Computed values

1. TaNb3N4 (Pmm2): MACE-MPA-0+D3(BJ) (machine-learned potential) unit cell volume 86.07 Å³, number of formula units Z 1
2. antimony telluroiodide (Pnma): r2SCAN+rVV10 unit cell volume (12 atoms) 426.7 Å³
3. LiGd2MoO6 (C2/m): r²SCAN unit cell volume 508.4 Å³, number of atoms in the cell 40, volume per atom 12.71 Å³
4. Na2BaV2O7 (Cmcm): PBE+U unit cell volume 595.2 Å³, number of atoms in the cell 48, volume per atom 12.40 Å³
5. RbTlAu2I4 (I222): GGA-PBEsol unit cell volume 605.0 Å³, number of atoms in the cell 16
6. half-Heusler TiRhSn: GGA-PBEsol unit cell volume 227.0 Å³, number of formula units Z 4
7. Ca4Cu3Ga (Pmm2): r²SCAN unit cell volume 195.0 Å³, number of formula units Z 1, volume per atom 24.38 Å³
8. Sn3Cu2In (P-6m2): r2SCAN+SOC unit cell volume 130.0 Å³, number of atoms in the cell 6
9. W4CoAl3 (Cm): PET-OMat-S (machine-learned potential) unit cell volume 239.8 Å³, number of formula units Z 2
10. InGaAl2O6 (C2/c): r²SCAN unit cell volume 463.4 Å³, number of formula units Z 4
11. Nb2FeCo3 (R-3m): LDA unit cell volume (hexagonal axes, 18 atoms) 215.8 Å³
12. TaNbW2C2 (P3m1): TPSS unit cell volume (6 atoms) 79.08 Å³
13. InS (I4/mcm): r2SCAN+SOC unit cell volume 410.0 Å³, number of formula units Z 8, volume per atom 25.62 Å³
14. PdTeO3 (P21/m): r2SCAN+rVV10 unit cell volume 151.3 Å³, number of formula units Z 2
15. KTa(BO3)2 (R-3): r²SCAN unit cell volume (hexagonal axes) 375.9 Å³, number of atoms in the cell 30
16. Y3ONS2 (C2/m): HSE06 unit cell volume (28 atoms) 540.4 Å³